First-principles data

LaYAg4 (Cmmm) | DFT (r2SCAN) | number of electrons in occupied 4d states per Ag atom: 9.7 | silver 4d band centre (filled states only, Fermi level at zero): -5.14 eV
tetragonal RbZn$_{4}$P$_{2}$As (P4/mmm) | MACE-MPA-0+D3(BJ) (machine-learned potential) | lowest Γ-point phonon frequency excluding acoustic modes (imaginary reported as negative): 47.63 1/cm
gittinsite (CaZrSi$_{2}$O$_{7}$), element: Ca | r2SCAN, harmonic | lowest zone-center optical phonon frequency from r2SCAN (imaginary modes shown as negative): 83 1/cm | highest Γ-point phonon frequency without LO-TO splitting (r2SCAN): 1038 1/cm | minimum r2SCAN phonon frequency at cell-doubling zone-boundary points (negative if imaginary): 72 1/cm | phonon ω$_{min}$ (r2SCAN, negative if imaginary, else 0): 0 1/cm | r²SCAN maximum phonon frequency ω$_{max}$: 1103 1/cm | centre of gravity of the r²SCAN vibrational density of states: 461 1/cm
monoclinic Y$_{2}$Pd$_{2}$In (C2/c) | DFT (r2SCAN) | volume: 22.0 Å3/atom
cubic BaMg$_{4}$Mn$_{6}$O$_{15}$ (Im-3m) | hybrid DFT (HSE06) | largest sphere-integrated Mn moment magnitude: 3.21 μ_B
tetragonal Sr$_{2}$ScO$_{3}$Br (P4/nmm) | r2SCAN+rVV10 | unsigned quadrupole coupling constant (QCC) of Br: 12.9 MHz | highest nuclear quadrupole resonance frequency of bromine: 6.47 MHz
hexagonal BaZn(CO$_{3}$)F$_{2}$ (P6$_{3}$/m), potassium dopant on a barium site | r2SCAN with HSE06 band edges (remark: further charges may be stable) | trap level E$_{t}$ − E$_{v}$ (0/-1): 1.39 eV | trap depth E$_{c}$ − E$_{t}$ (0/-1): 5.75 eV
orthorhombic TiCo$_{5}$ (Cmmm) | DFT (r2SCAN) | volume: 11.4 Å3/atom